At the SG4 level, CaLaIr₃Rh (space group R-3m, no. 166) shows a unit-cell volume (hexagonal axes) of 648.2 Å³, a number of formula units Z of 6 and a volume per atom of 18.01 Å³.

According to GGA-PBE, TaAl (space group P4/mmm, no. 123) has a unit-cell volume of 33.65 Å³ and a number of formula units Z of 1.